{"formula": "C19H11Br2NO", "sg": "P-1", "xc": "r²SCAN+rVV10", "unit cell volume [Å³]": 750.7, "number of formula units Z": 2, "volume per atom [Å³]": 11.04}
{"formula": "Ge1 Ni6 Si2", "sg": "P-6", "xc": "PBEsol", "unit cell volume [Å³]": 98.79, "number of atoms in the cell": 9}
{"formula": "hexagonal close-packed zinc", "xc": "rVV10", "unit cell volume [Å³]": 31.88, "number of atoms in the cell": 2}
{"formula": "Al1 In1 Sb2", "sg": "P-4m2", "xc": "LDA", "unit cell volume [Å³]": 123.6, "number of formula units Z": 1, "volume per atom [Å³]": 30.89}